formula; symmetry; functional; result
monoclinic Ba2 S6 U1 Y1; #14; r²SCAN+rVV10; "electron mass (at 20° from the normal to the bc plane) 2.5 m_e; electron mass (along b) 3.7 m_e"
rhombohedral Br6 Cr1 K1 Tl2; #148; r²SCAN+U+rVV10; "electron mass (in the ab plane) 2.4 m_e; electron mass (along c) 1.9 m_e"
Rb4HgP2S8; P-1; r²SCAN+rVV10; "electron mass (at 20° from [1−10]) 0.89 m_e; electron mass (at 25° from [110]) 1.1 m_e; electron mass (at 19° from the normal to the ab plane) 5.6 m_e"
rhombohedral Fe3 Mn2 O24 P6 W1; #146; r²SCAN+U; "electron mass (in the ab plane) 24 m_e; electron mass (along c) 15 m_e"
Na3LiTc2O6; C2/m; r²SCAN; "electron mass (at 6° from a) 4.5 m_e; electron mass (along b) 5.0 m_e; electron mass (at 6° from the normal to the ab plane) 18 m_e"
orthorhombic Ca1 H3 K1; #62; r²SCAN; "electron mass (along c) 0.50 m_e; electron mass (along a) 0.53 m_e; electron mass (along b) 0.88 m_e"
orthorhombic Al1 Cu1 S4 Zr1; #74; r²SCAN; "electron mass (along a) 0.13 m_e; electron mass (along c) 0.39 m_e; electron mass (along b) 0.41 m_e"
trigonal K3 O9 Pu2 Sc1; #164; r²SCAN; "electron mass (in the ab plane) 7.6 m_e; electron mass (along c) 22 m_e"